## orthorhombic Mo₂N [Pnnm, orthorhombic]
PBEsol results
conventional cell volume (6 atoms): 71.42 Å³

## tetragonal In₃Hg₂Ag₃Se₈ [P-4, tetragonal]
r²SCAN results
conventional cell volume (Z = 1): 454.9 Å³